Mn2ZnAs2 (space group P-3m1) by rev-vdW-DF2 => heat of formation 0.0 eV/atom
NiHfCl6 (space group P-31c) by r2SCAN+U+rVV10 => heat of formation -1.7 eV/atom